DFT results

Q: What does r²SCAN+rVV10 give for rhombohedral CaThAs2 [#166]?
A: The largest principal effective mass of holes is 0.76 m_e, the vertical energy spacing from the valence band edge to the next band below is 0.00 eV, the closest approach in energy of the next band to the lowest conduction band in the vicinity of the CBM is 1.80 eV, the smallest separation ΔE_min to the next band for near-edge hole states is 0.00 eV, the heavier-carrier mean m* is 0.62 m_e and the electron vs. hole anisotropy contrast is 1.3.